Within r2SCAN with HSE06 band edges, Ge vacancy in TiGeO4 (space group Cmmm) (in the growth that favours it most) is found to have a formation energy with Fermi level at valence band top (charge +2) of 6.08 eV, a formation energy with Fermi level at valence band top (charge +1) of 5.93 eV, a formation energy with Fermi level at valence band top (charge -1) of 8.38 eV and a formation energy with Fermi level at valence band top (charge -4) of 10.76 eV.
Within r2SCAN with HSE06 band edges, interstitial H in ZnAl2S4 (space group Fd-3m) (in the growth that favours it most) is found to have a formation energy with Fermi level at valence band top (charge +1) of 0.18 eV and a formation energy with Fermi level at valence band top (charge -1) of 4.81 eV.
The Al$_{\mathrm{Mg}}$ defect in tetragonal Mg$_2$O$_4$Ti (space group P4$_1$22, #91) (site 4a at 0 0.25 0, in the growth that favours it most) was studied in r2SCAN with HSE06 band edges (remark: further charges may be stable), where its formation energy with Fermi level at valence band top (charge +1) equals -4.00 eV and its formation energy with Fermi level at valence band top (charge 0) equals 0.01 eV.
Within r2SCAN with HSE06 band edges, the Mg$_{\mathrm{i}}$ defect in rutile (O$_2$Ti) (in the growth that favours it most) (remark: further charges may be stable) is found to have a formation energy with Fermi level at valence band top (charge +2) of -4.31 eV and a formation energy with Fermi level at valence band top (charge +1) of -1.06 eV.